crystal, symmetry, method, result
CrFO, Pmmn, r2SCAN+U+rVV10, interlayer slip barrier per unit area 14.44 meV/Å^2; interlayer sliding barrier (at the harder gap if there are two) 14.44 meV/Å^2
HfSe4Te, P2/m, r2SCAN+D4, interlayer slip barrier per unit area 1.44 meV/Å^2; interlayer sliding barrier (at the harder gap if there are two) 1.44 meV/Å^2
Cl2CrI, C2/m, rev-vdW-DF2, interlayer slip barrier per unit area 2.13 meV/Å^2; interlayer sliding barrier (at the harder gap if there are two) 2.13 meV/Å^2
AlBaZn, Cmcm, optB86b-vdW, interlayer slip barrier per unit area 8.39 meV/Å^2; interlayer sliding barrier (at the harder gap if there are two) 8.39 meV/Å^2
S3Ta, P2_1/m, r2SCAN+rVV10, interlayer slip barrier per unit area 3.21 meV/Å^2; interlayer sliding barrier (at the harder gap if there are two) 3.21 meV/Å^2
O3Sn2, R-3, optB86b-vdW, interlayer slip barrier per unit area 2.26 meV/Å^2
SeSi, Pnma, r2SCAN+rVV10, interlayer slip barrier per unit area 10.21 meV/Å^2; interlayer sliding barrier (at the harder gap if there are two) 10.21 meV/Å^2
Al2Te5, C2/c, r2SCAN+rVV10, interlayer slip barrier per unit area 1.47 meV/Å^2; interlayer sliding barrier (at the harder gap if there are two) 1.47 meV/Å^2
TaBSe, R-3m, r2SCAN+D4, interlayer slip barrier per unit area 2.10 meV/Å^2; interlayer sliding barrier (at the harder gap if there are two) 2.10 meV/Å^2
VSe5, Cmcm, r2SCAN+rVV10, interlayer slip barrier per unit area 3.34 meV/Å^2; interlayer sliding barrier (at the harder gap if there are two) 3.34 meV/Å^2